AgHg6InSi4O4F24 (C2) by DFT (r2SCAN) => unit cell volume 976.0 Å³, number of formula units Z 2
Cs2TeBr6 (P-3m1, no. 164) by r2SCAN+rVV10 => unit cell volume (Z = 1) 321.2 Å³
HfZr2N3 (P2/m) by WC => unit cell volume 141.2 Å³, number of formula units Z 2
Ti2NiTe5 (Cmcm, no. 63) by r2SCAN+rVV10 => unit cell volume 849.9 Å³, number of atoms in the cell 32
In6AuCuPd8 (I4/mmm, no. 139) by DFT (r2SCAN) => unit cell volume (Z = 2) 538.9 Å³, volume per atom 16.84 Å³
Bi3Y6Sb2Se (C2/m, no. 12) by r2SCAN+rVV10 => unit cell volume 704.9 Å³, number of formula units Z 2, volume per atom 29.37 Å³
CoReSi (P4/nmm, no. 129) by DFT (r2SCAN) => unit cell volume 73.08 Å³, number of formula units Z 2, volume per atom 12.18 Å³
RbFrSeS3 (Cm, no. 8) by DFT (PBEsol) => unit cell volume (Z = 2) 366.1 Å³, volume per atom 30.50 Å³
layered hexagonal MoMgN2 by DFT (PBEsol) => unit cell volume 76.46 Å³, number of formula units Z 2, volume per atom 9.557 Å³
Nb4CN3 (Cmmm, no. 65) by MACE-MPA-0 (machine-learned potential) => unit cell volume (16 atoms) 177.7 Å³, volume per atom 11.11 Å³
SnN (Fm-3m, no. 225) by DFT-LDA => unit cell volume 110.8 Å³, number of atoms in the cell 8
AuRuIr2Ca2 (C2/m, no. 12) by PET-OMat-S (machine-learned potential) => unit cell volume 224.4 Å³, number of atoms in the cell 12
L12 Pt3Y by DFT (PBE) => unit cell volume (Z = 1) 69.88 Å³
CoCuBa2N2 (P4_2/mnm, no. 136) by DFT (r2SCAN) => unit cell volume (Z = 2) 231.1 Å³, volume per atom 19.26 Å³
Ti2Ru2CN (Pm, no. 6) by DFT-LDA => unit cell volume (6 atoms) 67.79 Å³, volume per atom 11.30 Å³
Tl2WO4 (P-1) by r2SCAN+rVV10 => unit cell volume (14 atoms) 257.3 Å³, volume per atom 18.38 Å³
Mn4HfCa5O15 (R-3m, no. 166) by PBE+U => unit cell volume (hexagonal axes, 75 atoms) 852.0 Å³
AgKRbP (Ama2, no. 40) by PET-OMat-S (machine-learned potential) => unit cell volume 496.6 Å³, number of formula units Z 4
LuAl3La2O9 (P3m1, no. 156) by SevenNet-0 (machine-learned potential) => unit cell volume 179.3 Å³, number of atoms in the cell 15, volume per atom 11.95 Å³
MgTl2Se2 (P-4m2, no. 115) by r2SCAN+rVV10 => unit cell volume (5 atoms) 139.8 Å³
TiCuPbH6 (F-43m, no. 216) by DFT (PBEsol) => unit cell volume 380.2 Å³, number of atoms in the cell 36
InS (P6_3/mmc, no. 194) by PBE+D3(BJ) => unit cell volume (8 atoms) 209.0 Å³
SnMo2P (Pmn2_1, no. 31) by r2SCAN+SOC => unit cell volume 135.5 Å³, number of atoms in the cell 8
NiSe2 (I41/amd) by MACE-MPA-0 (machine-learned potential) => unit cell volume 490.7 Å³, number of atoms in the cell 24
FeSi (Pm-3m, no. 221) by HSE03 => unit cell volume 20.00 Å³, number of formula units Z 1
GaAl2LuN4 (Cmmm, no. 65) by SevenNet-l3i5 (machine-learned potential) => unit cell volume 161.3 Å³, number of atoms in the cell 16
Hf7Ge3O20 (C2/c, no. 15) by DFT (r2SCAN) => unit cell volume 1283 Å³, number of formula units Z 4, volume per atom 10.69 Å³
Sc4AsS3 (I4/mmm) by DFT (PBEsol) => unit cell volume 285.3 Å³, number of atoms in the cell 16
Zn3Ca2Sr (P4/mmm, no. 123) by PET-OMAD-S (machine-learned potential) => unit cell volume (6 atoms) 149.5 Å³
tetragonal BaC2 (I4/mmm, no. 139) by PET-MAD-S 1.6 (machine-learned potential) => unit cell volume (Z = 2) 139.1 Å³, volume per atom 23.19 Å³
CaV2O5 (Pmmn) by DFT (r2SCAN) => unit cell volume 199.2 Å³, number of formula units Z 2, volume per atom 12.45 Å³
Pt5Fe4B (P1, no. 1) by DFT (r2SCAN) => unit cell volume 135.0 Å³, number of atoms in the cell 10